Computed values

At the r2SCAN meta-GGA level, rhombohedral Ag2La2Zn15 [R-3m, rhombohedral] shows a lanthanum electric field gradient (Vzz) of -1.60 ×10²¹ V/m², an asymmetry parameter η of the La EFG tensor of 0.00, an abs(CQ) for La of 7.98 MHz, a frequency of the uppermost La NQR line of 1.71 MHz, a silver electric field gradient (Vzz) of 2.21 ×10²¹ V/m² and an asymmetry parameter η of the Ag EFG tensor of 0.00. According to HSE06 hybrid DFT, tetragonal AuBa8Sb5 [I-4, tetragonal] has a calculated VBM–CBM gap of 1.2 eV. According to r²SCAN+rVV10 with HSE06 band edges, SnSe2 on MoS2 has an electron barrier from MoS2 into SnSe2 of -0.893 eV. At the r2SCAN meta-GGA level, monoclinic F13Hf2K5 [C2/m, monoclinic] shows a root-mean-square displacement of fluorine atoms along a at 298 K of 0.147 Å, a square root of the b-axis mean-square displacement of F at 298 K of 0.136 Å and a root-mean-square displacement of fluorine along the c axis at 298 K of 0.137 Å.